Calculated properties

| Formula | Space group | Functional | Formation enthalpy [eV per atom] |
|---|---|---|---|
| Hf5Sc3YGe8Se24 | Cm | r²SCAN+D4 | -1.11 |
| PtTiSi | Pnma | PET-OMat-S (machine-learned potential) | -1.00 |
| HgAgLi3 | C2/c | r2SCAN | -0.25 |
| RbV4O9 | Ama2 | PBE+U | -2.44 |